Simulation summary

CHf₃N₃Nb (No. 107)
functional: DFT-PBEsol
compression modulus: 280 GPa

Mg₅N₄Zn (No. 59)
functional: DFT-r2SCAN
formation energy per atom: -0.70 eV/atom

TiV3In2C2 (P3m1)
functional: DFT-HSE06
density of states within about 0.2 eV of the Fermi energy: 0.357 states/eV per atom

Mo₂SSe₃ (No. 156), Se on the S site (SeS), Δμ at the growth limit of lowest defect ΔHf
functional: r2SCAN+rVV10 with HSE06 band edges
defect formation energy at mid-gap: -0.07 eV

Zn2Sb2O7 (C2/m), +1.2% uniaxial strain along [001]
functional: DFT-PBEsol
effective mass of electrons: 0.26 m_e

As₂CaCs₂Mg (No. 115)
functional: r2SCAN+rVV10
electron effective mass in the ab plane: 0.24 m_e
electron effective mass along c: 0.46 m_e

Ag₂La₃Ru (No. 10)
functional: DFT-r2SCAN
average imaginary part of the interband relative permittivity (800–2500 nm): 28

Mg3UN4 (I4/mmm), (100) surface
functional: DFT-r2SCAN
surface energy per unit area: 1.05 J m⁻²

chalcopyrite AlAs₂In, Mg-for-In substitution (MgIn), Δμ at the growth limit of lowest defect ΔHf
functional: r2SCAN+rVV10 with HSE06 band edges
formation energy in the 0 charge state with the Fermi level at the valence band maximum: 1.06 eV
formation energy in the -1 charge state with the Fermi level at the valence band maximum: 1.10 eV

AgCuF₆Mg (No. 163)
functional: DFT-HSE06
electronic dielectric constant: 5.80
index of refraction (n): 2.41
birefringence magnitude: 0.230
below-bandgap Fresnel reflectance: 0.171
optical polarizability: 16.8 Å³ per formula unit

Cd₄N₆NbTa (No. 5)
functional: r2SCAN+rVV10
volume: 14.4 A^3/atom

GaMnSn (No. 139)
functional: DFT-r2SCAN
logarithmic derivative of the magnetic moment with respect to volume: 0.66
bulk modulus: 66.2 GPa

BaGaHSi (No. 156)
functional: DFT-r2SCAN
energy above the convex hull: 0.0 meV/atom
atomisation energy per atom: 3.50 eV/atom
calculated density: 4.72 g/cm^3

Sr5Ca2Zn2 (Cmce)
functional: DFT-r2SCAN
distance between nearest zinc atoms: 2.46 angstrom
Sr–Zn nearest-neighbor distance: 3.34 angstrom
Sr–Ca nearest-neighbor distance: 4.06 angstrom

Cd₅S₄Te (No. 156)
functional: r2SCAN+rVV10
volume: 26.8 A^3/atom

Lu3Ru2Cu (P4/mmm)
functional: DFT-r2SCAN
worst-axis ρ0λ: 14.5 ×10⁻¹⁶ Ω m²